Calculated properties

ScHfInN [P-6m2] was studied in PBEsol, where its resistivity at 300 K of a square wire 8 nm wide, with spin-orbit coupling equals 16.6 μΩ cm.
Cs2Au5In8 [P3m1] was studied in PBEsol, where its resistivity at 300 K of a square wire 8 nm wide, with spin-orbit coupling equals 38.4 μΩ cm.